Computed values

Task: estimate the DFT (PBEsol) result for MnPd2Li (Fm-3m).
Answer: cell volume (Z = 4) 217.3 Å³

Task: estimate the DFT-LDA result for cubic W$_{3}$Ru intermetallic (#223).
Answer: cell volume V (8 atoms) 119.4 Å³

Task: estimate the MACE-MPA-0+D3(BJ) (machine-learned potential) result for tetragonal CO$_{2}$ (#136) (remark: doubtful: it relaxed to a cell whose proportions differ from the given one's by over 8%).
Answer: cell volume V (6 atoms) 102.5 Å³

Task: estimate the r²SCAN+rVV10 result for tetragonal SiS$_{4}$ (#122).
Answer: unit cell volume 479.0 Å³, number of atoms in the cell 20 and volume per atom 23.95 Å³

Q: What does DFT-LDA give for trigonal GeS$_{2}$ (#152)?
A: The cell volume V is 195.0 Å³, the number of formula units Z is 3 and the volume per atom is 21.67 Å³.

Q: What does PET-OMat-S (machine-learned potential) give for zinc-blende AlP (F-43m)?
A: The volume of the unit cell (Z = 4) is 167.1 Å³.

Task: estimate the r2SCAN meta-GGA result for Ca2PdAuP2 (P-6m2).
Answer: volume of the conventional unit cell 122.2 Å³ and number of atoms in the cell 6

Task: estimate the DFT (PBEsol) result for cubic lead aluminum niobium oxide Pb$_{2}$AlNbO$_{6}$ (#225).
Answer: unit cell volume (40 atoms) 478.9 Å³